Simulation summary

Calculations on CrSn2O4(PO4)2 (P-1) with G0W0@r²SCAN, before the exciton yield a computed G0W0 band gap without excitonic effects of 5.06 eV.
Calculations on BaBS3 (P1) with G0W0@r²SCAN, before the exciton yield a computed G0W0 band gap without excitonic effects of 3.18 eV.